DFT results

Ta$_3$Au$_2$ intermetallic (space group I4/mmm, No. 139)
functional: optB86b-vdW
magnetization M: 0.00 μ_B/atom

Ba$_6$PtRu$_2$O$_{12}$Cl$_2$ (space group P$\bar{3}$m1, No. 164)
functional: DFT-r2SCAN
magnetization M: 0.00 μ_B/atom

PuNi5 (space group P6/mmm)
functional: DFT-r2SCAN
magnetization M: 0.49 μ_B/atom

Ti$_6$PdGe$_2$ (titanium palladium germanide) (space group P$\bar{6}$2m, No. 189)
functional: DFT-r2SCAN
magnetization M: 0.00 μ_B/atom